DFT results

r²SCAN predicts that Li2SrSiS4 (I-42m) has a lowest optical phonon at the zone centre (negative if imaginary) of 112.8 cm⁻¹, a mean electronic relative permittivity of 4.301, a long-wavelength refractive index (mean over directions) of 2.074 and a birefringence (extraordinary less ordinary index) of 0.000.

r²SCAN gives the (111) surface plane of YOF (yttrium oxide fluoride) (P-4, no. 81) a surface energy of 1.09 J/m2.

r2SCAN+rVV10 gives AgAuF2 (C2/m, no. 12) a formation energy of -0.91 eV/atom.

r²SCAN gives Pd8Cu3 (C2/m, no. 12) an elastic constant (C46) of -0.6 GPa.

r²SCAN gives the (110) surface plane of TaRhCu (I4mm, no. 107) a surface energy of 1.91 J/m2.

r²SCAN predicts that ScZrTi2As2 (I4mm, no. 107) has a bulk modulus of 127 GPa.

HSE gives K2NaYF6 (Fm-3m, no. 225) a calculated band gap of 8.58 eV.

r²SCAN gives Ca3Pt3Al8 (C2/m) an elastic constant (C11) of 141 GPa, an elastic constant (C12) of 50.8 GPa, an elastic constant (C13) of 61.2 GPa, an elastic constant (C22) of 184 GPa, an elastic constant (C23) of 66.5 GPa and an elastic constant (C33) of 170 GPa.

r2SCAN+U predicts that CuMgFeF6 (P42nm, no. 102) has a hole mass (in the ab plane) of 10 m_e and a hole mass (along c) of 20 m_e.

r²SCAN gives CrCuGa2 (P4/mmm, no. 123) a reflectance (450 nm) of 58 %, a reflectance (550 nm) of 58 %, a reflectance (633 nm) of 54 % and a reflectance (650 nm) of 53 %.

GGA-PBEsol gives NaTl-type lithium aluminide (+0.75% equibiaxial strain in (110)) a calculated band gap of 0.00 eV. Measurements on unstrained LiAl (NaTl type, Fd-3m) find a band gap of 0 eV (metallic, no gap).

HSE gives BaBe2ZnB2O6F2 (P-3, no. 147) a mean electron effective mass of 0.57 m_e.

r2SCAN+rVV10 gives BaSn2Sb2 (R-3m, no. 166) a bulk modulus of 39 GPa.

r²SCAN gives Ba2SrLa4O9 (R3, no. 146) a volume of 19.3 Å³/atom.

r2SCAN with HSE06 band edges gives H in an interstitial position (H_i) in BaAu2P4 (Fddd, no. 70) (in the growth regime where the defect forms most readily) (remark: further charges may be stable) a formation energy with Fermi level in mid gap of 1.10 eV.

r²SCAN predicts that fluorite-type PtSn2 (Fm-3m) (at 600 K) has a frequency below which heat is carried (50%) of 50 cm-1 and a frequency below which heat is carried (90%) of 130 cm-1.